DFT results

formula; symmetry; method; result
Li₆CoV(CO₃)₂(PO₄)₂; Pm; r2SCAN+U; "unit cell volume (Z = 1) 264.4 Å³; volume per atom 10.17 Å³"
zirconium dialuminide; Imma; r²SCAN; "volume of the conventional unit cell (12 atoms) 217.3 Å³; volume per atom 18.11 Å³"
HfZrV₄Mo₂C₆; Pm; GGA-PBEsol; "unit cell volume 154.4 Å³; number of formula units Z 1"
NiRuAl2; P4/mmm; PET-OMat-S (machine-learned potential); unit cell volume (4 atoms) 51.46 Å³
KLiCuI₃; P2₁/m; r2SCAN+rVV10; "unit cell volume (12 atoms) 381.1 Å³; volume per atom 31.76 Å³"
zirconium germanate; Cmmm; GGA-PBEsol; "unit-cell volume (12 atoms) 133.6 Å³; volume per atom 11.13 Å³"
WMnRuAl; F-43m; MACE-MPA-0 (machine-learned potential); unit cell volume (16 atoms) 219.0 Å³
Ga4Al2N5Sb; P3m1; HSE; "unit cell volume 163.5 Å³; number of formula units Z 1"
HfTaN2; Pmmn; PET-OMat-S (machine-learned potential); "unit-cell volume (8 atoms) 89.30 Å³; volume per atom 11.16 Å³"
cubic lanthanum trihydride; -; GGA-PBEsol; "volume of the unit cell 166.4 Å³; number of atoms in the cell 16"
Sn₄HgSe₂Te₃; R3m; PET-OMAD-S (machine-learned potential); "unit cell volume (hexagonal axes, 30 atoms) 845.3 Å³; volume per atom 28.18 Å³"
(C₄H₄N₂)(CNBr)₂; C2/m; r2SCAN+D4; "volume of the unit cell 465.9 Å³; number of formula units Z 2"